amorphous Si49La42Ti9 oxynitride with 36% N was studied in HSE06 (remark: a learned potential made the glass), where its theoretical gap with tail states equals 3.624 eV.
amorphous Al49Si40Sr11 oxynitride with 6% N was studied in r²SCAN (remark: a learned potential made the glass), where its theoretical gap with tail states equals 3.908 eV.
Within HSE06, amorphous Si73Al27 oxynitride with 20% N (remark: a learned potential made the glass) is found to have a theoretical gap with tail states of 4.810 eV.
Within HSE06, Al0.48Ta0.28Si0.24O1.9 glass (remark: a learned potential made the glass) is found to have a theoretical gap with tail states of 4.873 eV.
Within r²SCAN, Si0.56Al0.32Sr0.12O1.72 glass (remark: a learned potential made the glass) is found to have a theoretical gap with tail states of 4.462 eV.
Within HSE06, SiSrOxNy glass (Si:Sr = 79:21, O:N = 77:23) (remark: a learned potential made the glass) is found to have a theoretical gap with tail states of 4.578 eV.